Computed values

Task: estimate the DFT-PBEsol result for LaMo5 in P4/mmm.
Answer: cell volume (Z = 1) 105.5 Å³

Q: What does DFT-r2SCAN give for CdZnSe2 (cadmium zinc selenide) in P-4m2?
A: The cell volume is 102.1 Å³ and the number of formula units Z is 1.

Task: estimate the rev-vdW-DF2 result for SeO2Cl2 in Fdd2.
Answer: cell volume (Z = 8) 907.8 Å³

Task: estimate the r2SCAN+rVV10 result for In5AlGa2N8 (indium aluminum gallium nitride) in Cm.
Answer: cell volume 436.8 Å³ and number of formula units Z 2